Calculated properties

formula  symmetry  theory  result
FeB-type lanthanum monosilicide  -  r2SCAN  unit cell volume (Z = 4) 207.2 Å³; volume per atom 25.90 Å³
orthorhombic caesium dinitramide  Pca2₁  r2SCAN  unit cell volume (64 atoms) 1053 Å³; volume per atom 16.45 Å³